{"formula": "AlSO2Cl3", "sg": "P-1", "xc": "r²SCAN+rVV10", "hole mass (at 13° from [111]) [m_e]": 4.0, "hole mass (at 10° from [11−1]) [m_e]": 7.5, "hole mass (at 5° from [1−10]) [m_e]": 12}
{"formula": "Ag3Ga6Al", "sg": "P-3m1", "xc": "r²SCAN", "electrons per atom (filled shells, Al 3p)": 1.9, "band centre from the Fermi level (filled shells, Al 3p) [eV]": -5.06}